Q: What does r²SCAN give for Hf2Pd9Sn (P4/mmm, No. 123) (remark: metallic, and in good metals electrons carry most of the heat)?
A: The ratio of bulk to shear moduli (K/G) is 2.23, the longitudinal speed of sound is 4.84 km s⁻¹, the transverse wave speed cT is 2.57 km s⁻¹, the mean sound speed is 2.87 km s⁻¹, the θ_Debye is 340 K and the κ_min is 0.88 W/mK.